1. InGa5Bi6 (P3m1), (0001) in-plane biaxial strain of -2%: PET-OMAD-S (machine-learned potential) lowest optical phonon frequency at Γ (imaginary shown as negative) 16.90 1/cm
2. magnesium selenide (P4_2/mnm): PBEsol lowest optical phonon frequency at Γ (imaginary shown as negative) 22.35 1/cm, mean κ_lat (T = 300 K) 6.540 W m⁻¹ K⁻¹, phonon thermal conductivity κ_ph in the plane normal to c at 300 K 5.954 W m⁻¹ K⁻¹, lattice thermal conductivity in the c direction at 300 K 7.710 W m⁻¹ K⁻¹, mean κ_lat of the monoisotopic crystal at T = 300 K 6.752 W m⁻¹ K⁻¹
3. ZrAuIn2 (P4/mmm): LDA lowest optical phonon frequency at Γ (imaginary shown as negative) 64.09 1/cm
4. Zr3V2Zn (P4/mmm): HSE06 (remark: not the ground state; doubtful: it relaxed to a cell whose proportions differ from the given one's by over 8%) lowest optical phonon frequency at Γ (imaginary shown as negative) 58.51 1/cm
5. LuCoH6 (R-3m): PBEsol lowest optical phonon frequency at Γ (imaginary shown as negative) 73.24 1/cm, mean high-frequency relative permittivity 9.701, static refractive index n(0) averaged over directions 3.115, birefringence (n_e − n_o) 0.157
6. InAl6Sb3As4 (C2/m), at 4 GPa: r²SCAN lowest optical phonon frequency at Γ (imaginary shown as negative) 50.53 1/cm
7. Mg2BeS3 (Cc), under +1.5% shear between [010] and [001]: PBEsol lowest optical phonon frequency at Γ (imaginary shown as negative) 91.80 1/cm, mean high-frequency relative permittivity 4.601, static refractive index n(0) averaged over directions 2.145
8. SrCa3Ge4 (Cm), uniaxial ε_[100] = +2%, ε_⊥ = 0: PBEsol lowest optical phonon frequency at Γ (imaginary shown as negative) 81.31 1/cm
9. Au3SeF2 (Immm): PBEsol lowest optical phonon frequency at Γ (imaginary shown as negative) -48.15 1/cm
10. MgBeSn2P2As2 (P1), (001) in-plane biaxial strain of +1%: PBEsol lowest optical phonon frequency at Γ (imaginary shown as negative) 74.39 1/cm
11. SrAu2Ga (C2/m), on the lattice of SrCu2Ga: r²SCAN lowest optical phonon frequency at Γ (imaginary shown as negative) 86.57 1/cm
12. In2GaP2Sb (I-4m2), pressurized to 1 GPa: PBEsol lowest optical phonon frequency at Γ (imaginary shown as negative) 36.75 1/cm, mean κ_lat (T = 300 K) 9.480 W m⁻¹ K⁻¹, phonon thermal conductivity κ_ph in the plane normal to c at 300 K 11.36 W m⁻¹ K⁻¹, mean κ_lat of the monoisotopic crystal at T = 300 K 9.566 W m⁻¹ K⁻¹